DFT results

With HSE06 hybrid DFT, we obtain for trigonal SbSe in P-3m1 a calculated band gap of 0.00 eV.
Calculations on AgZnGaSe3 in Cm (+1.5% uniaxial strain along [010]) with r2SCAN+D3(BJ)-ATM yield a cell volume per atom of 24.0 Å³ per atom.
Calculations on Pnma GeSe(001)/C2221 Y3TaO7(100) with r2SCAN+rVV10 yield a separation work of 1.11 J m⁻², a shortest distance across the interface of 1.87 angstrom and an interfacial dipole of 2.62 eV.
Calculations on trigonal Al2Zn2ScLa in P-3m1 with r2SCAN meta-GGA yield a ΔEf of -0.50 eV per atom.